NOCl in Pnma, orthorhombic; r2SCAN+D4; unit cell volume: 222.0 Å³; number of atoms in the cell: 12
alpha-P4S3; OFR2; conventional cell volume (56 atoms): 1398 Å³; volume per atom: 24.96 Å³
Al5PtCd in P4/mmm, tetragonal; LDA; volume of the conventional unit cell (Z = 1): 120.8 Å³
Si in Ia-3, cubic; HSE06; conventional cell volume: 290.7 Å³; number of atoms in the cell: 16
Ta3ScO9 in P21/m, monoclinic; r²SCAN; volume of the unit cell: 305.0 Å³; number of atoms in the cell: 26
Mn3CrRu4 in Im-3m; AM05; cell volume: 203.1 Å³; number of formula units Z: 2
Sn3C2Ge in P3m1, trigonal; GGA-PBE; volume of the unit cell: 249.2 Å³; number of atoms in the cell: 12
Sn2Cu3Ag3 in Pmmm, orthorhombic; GGA-PBEsol; unit-cell volume: 128.6 Å³; number of formula units Z: 1